Mg6 S4 Sn1 Te3 (Immm) was studied in DFT-PBEsol, where its cell volume (28 atoms) equals 617.8 Å³.
Within r2SCAN+rVV10, Ba4 Bi3 (I-43d) is found to have a volume of the conventional unit cell of 1189 Å³, a number of atoms in the cell of 28 and a volume per atom of 42.45 Å³.
Cd1 O6 Te1 Zr1 (P312) was studied in DFT-r2SCAN, where its unit cell volume equals 118.5 Å³ and its number of atoms in the cell equals 9.
Al4S2Se3Te (Pm) was studied in rev-vdW-DF2, where its cell volume V equals 226.5 Å³ and its number of atoms in the cell equals 10.
Within r2SCAN+rVV10, Co1 Nd1 Si1 (P4/nmm) is found to have a unit cell volume of 112.4 Å³ and a number of formula units Z of 2.
Ga3 Se4 Te2 Tl3 (Cm) was studied in rVV10, where its cell volume (24 atoms) equals 745.8 Å³.
O8 Si1 Sn3 (C2) was studied in DFT-PBE, where its volume of the unit cell equals 427.6 Å³, its number of atoms in the cell equals 24 and its volume per atom equals 17.82 Å³.
CuBi (P63/mmc) was studied in DFT-r2SCAN, where its cell volume (4 atoms) equals 85.34 Å³.
Na2 Nb1 O4 Tl1 (I-42m) was studied in GAM, where its conventional cell volume equals 285.4 Å³ and its number of formula units Z equals 2.
Pd2 Si1 (P4/nmm) was studied in r2SCAN+SOC, where its volume of the unit cell equals 87.56 Å³, its number of formula units Z equals 2 and its volume per atom equals 14.59 Å³.
Cu4 Ga1 Zr1 (F-43m) was studied in SOGGA, where its unit cell volume (Z = 4) equals 322.6 Å³.
Within DFT-r2SCAN, Ca1 F6 Mn1 (C2/m) is found to have a volume of the conventional unit cell of 242.4 Å³ and a number of atoms in the cell of 16.
Ga1 In1 O8 Sc2 Si1 (Cm) was studied in DFT-PBEsol, where its volume of the conventional unit cell equals 294.8 Å³ and its number of formula units Z equals 2.
Pd4 Pt1 Ru1 Sc8 Zn2 (C2/m) was studied in DFT-HSE06, where its volume of the unit cell (32 atoms) equals 573.7 Å³.
As1 Au1 Bi1 (P2_13) was studied in DFT-r2SCAN, where its conventional cell volume equals 288.8 Å³, its number of formula units Z equals 4 and its volume per atom equals 24.07 Å³.
Within DFT-PBEsol, cubic CaF2 is found to have a conventional cell volume of 159.7 Å³ and a number of formula units Z of 4.
Within BLYP, Ca1 Mg1 O2 (Pmmn) is found to have a cell volume (Z = 2) of 96.88 Å³.
Within DFT-r2SCAN, As3 Na1 (R-3m) is found to have a volume of the unit cell (hexagonal axes, Z = 3) of 422.2 Å³.
Au2 Pd3 Ti1 (Cmmm) was studied in EAM (force field), where its unit cell volume equals 193.9 Å³ and its number of formula units Z equals 2.
Within vdW-DF, Hf1 O5 W1 (I4mm) is found to have a unit cell volume (Z = 2) of 278.5 Å³.
Ba1 H3 N1 (C2/m) was studied in DFT-r2SCAN, where its unit cell volume (20 atoms) equals 308.4 Å³.
C2 Hf5 N8 Sc5 (R-3m) was studied in DFT-r2SCAN, where its unit cell volume (hexagonal axes) equals 700.2 Å³ and its number of formula units Z equals 3.
Ge1 S3 Se3 Zr2 (P3m1) was studied in rVV10, where its cell volume V equals 212.8 Å³, its number of formula units Z equals 1 and its volume per atom equals 23.65 Å³.
Ge2 Hf1 Ta2 Ti1 (I4mm) was studied in DFT-r2SCAN, where its volume of the unit cell equals 212.1 Å³ and its number of formula units Z equals 2.
Fr2Rb6Te3Se (Fmm2) was studied in DFT-r2SCAN, where its unit-cell volume (48 atoms) equals 2531 Å³ and its volume per atom equals 52.73 Å³.
Within DFT-r2SCAN, As2 Ca1 Ru2 (I4/mmm) is found to have a unit-cell volume (10 atoms) of 180.9 Å³ and a volume per atom of 18.09 Å³.
Within DFT-r2SCAN, B1 In1 Sc1 (P-3m1) is found to have a volume of the unit cell (6 atoms) of 99.96 Å³.
C2 I1 K1 N2 (C2/m) was studied in PET-MAD-S 1.6 (machine-learned potential), where its cell volume (12 atoms) equals 304.6 Å³.
Within DFT-r2SCAN, CaThNb2O8 (C2) is found to have a unit cell volume of 313.0 Å³ and a number of formula units Z of 2.
Ba2Bi2O2TeS2 (C2/m) was studied in HSE12s, where its cell volume V equals 495.6 Å³ and its number of formula units Z equals 2.
chalcopyrite CuGaS2 (I-42d) was studied in DFT-HSE06, where its unit cell volume (Z = 4) equals 302.3 Å³.
Ge2TeS2 (Cc) was studied in r2SCAN+rVV10, where its unit cell volume equals 651.0 Å³, its number of atoms in the cell equals 20 and its volume per atom equals 32.55 Å³.